DFT results

Crystal & Functional & Remark & Vibrational entropy S_vib at 300 K [k_B per atom] & Vibrational zero-point energy [meV/atom] \\
\hline
amorphous As41Se59 & r2SCAN+rVV10 & a learned potential made the glass & 5.04 & 26.1 \\
non-crystalline 58.7Al2O3·41.3SrO & r2SCAN+rVV10 & a learned potential made the glass & 2.03 & 81.6 \\
non-crystalline 60Ta2O5·22.4TiO2·17.6HfO2 & r2SCAN+rVV10 & a learned potential made the glass & 2.39 & 71.9 \\
a-Fe55Zr8B19P18 & DFT (r2SCAN) & a learned potential made the glass & 2.99 & 50.5 \\